We ran DFT-r2SCAN on Mg6GaAl [Amm2] and found that its average Bader charge of Mg is 1.18 e, its average Bader charge of Ga is -2.27 e and its average Bader charge of Al is -2.61 e.

We ran DFT-r2SCAN on Ba2CoCuN [P4/mmm] (remark: metallic, and in good metals electrons carry most of the heat) and found that its bulk-to-shear modulus ratio is 1.96, its longitudinal acoustic velocity is 3.99 km/s, its transverse wave speed c_T is 2.20 km/s, its Debye-averaged speed of sound is 2.45 km/s, its Debye temperature is 255 K and its minimum phonon thermal conductivity is 0.57 W m⁻¹ K⁻¹.

We ran r2SCAN+rVV10 on C12H8CuN2O4 [Cc] and found that its n-type DOS effective mass is 14 m₀, its effective density of states in the conduction band at room temperature is 1.3e+21 cm^-3, its energy difference from the first conduction band to the next with the same spin is 0.62 eV, its DOS effective mass m*_DOS (holes) is 13 m₀, its effective density of states for holes at room temperature is 1.2e+21 cm^-3 and its energy offset ΔE to the next same-spin valence band is 0.24 eV.

When Fe2P2O7 [C2/m] (+0.5% uniaxial strain along [010]) is calculated with evGW0@r2SCAN (remark: doubtful: this method may have relaxed the cell to another structure than the given one), the calculated energy band gap is 2.96 eV.

We ran DFT-r2SCAN on CaSc3Al8 [R3m] and found that its density of electronic states at ε_F is 0.66 per eV per atom.

When WTiSi3C5 [P3m1] (-0.8% axial strain in the [11-20] direction) is calculated with DFT-r2SCAN, the softest optical mode frequency at q = 0 (negative if unstable) is 73.34 1/cm.

When Lu on Hf's site next to S on O's site in monoclinic HfO2 [P21/c] is calculated with DFT-HSE06 (remark: Lu_Hf–S_O(+7) may not be converged; the host may rearrange around Lu_Hf–S_O(+5); Lu_Hf–S_O(+5) may not be converged; a level of Lu_Hf–S_O may be missing), the (5+/7+) defect level above the top of the valence band is 0.47 eV and the (5+/7+) defect level below the bottom of the conduction band is 5.22 eV.

When La3FeGaS7 [P6_3] is calculated with DFT-r2SCAN, the rms vibrational amplitude of lanthanum in the c direction at 298 K is 0.107 Å, the r.m.s. amplitude of thermal vibration of La transverse to the c-axis at T = 298 K is 0.093 Å, the rms vibrational amplitude of iron in the c direction at 298 K is 0.101 Å, the r.m.s. amplitude of thermal vibration of Fe transverse to the c-axis at T = 298 K is 0.113 Å, the rms vibrational amplitude of gallium in the c direction at 298 K is 0.083 Å and the r.m.s. amplitude of thermal vibration of Ga transverse to the c-axis at T = 298 K is 0.100 Å.

We ran DFT-r2SCAN on Ge3P4 [P-43m] and found that its softest optical mode frequency at q = 0 (negative if unstable) is 106.8 1/cm, its isotropic average of the lattice thermal conductivity tensor at room temperature is 24.19 W m⁻¹ K⁻¹ and its isotopically pure lattice thermal conductivity κ_pure at room temperature, averaged over x, y and z is 29.57 W m⁻¹ K⁻¹.

When ZrCo5Ga7 [Imm2] is calculated with DFT-r2SCAN, the calculated energy band gap is 0.00 eV.

We ran optB86b-vdW on MoTa4NbC6 [P3m1] and found that its electronic density of states near the Fermi level (within about 0.4 eV) is 0.389 states/eV per atom.

We ran DFT-r2SCAN on the (001) surface of O-Ti2NbAl (remark: on (001), N next to Ti, H to Al, Nb and Ti) and found that its r²SCAN co-adsorption energy of adjacent NH3 fragments is -2.13 eV.

When the (10-11) surface of Ag6SiF12 [R-3] (F termination above Ag, F and Ag) is calculated with DFT-r2SCAN, the electron work function is 6.24 eV.

When Y2RuCu3Ga4 [P-4m2] is calculated with DFT-r2SCAN, the occupation n_4d per Y atom is 2.0, the normalized first moment of the occupied Y 4d projected density of states about E_F is -2.48 eV, the occupation n_4d per Ru atom is 7.5, the normalized first moment of the occupied Ru 4d projected density of states about E_F is -2.02 eV, the occupation n_3d per Cu atom is 9.7 and the normalized first moment of the occupied Cu 3d projected density of states about E_F is -3.54 eV.

When LaPt2Ge [P6_3/mmc] is calculated with DFT-r2SCAN, the density ρ is 11.94 g/cc, the decomposition energy (negative if stable) is 133 meV atom⁻¹, the crystal binding energy relative to isolated atoms is 5.75 eV per atom and the electronic density of states at the Fermi level N(E_F) is 0.45 per eV per atom.

When a H interstitial defect in pyrite-type FeSe2 is calculated with r2SCAN with HSE06 band edges, the (0/1+) defect level above the top of the valence band is 1.57 eV and the (0/1+) defect level below the bottom of the conduction band is 0.01 eV.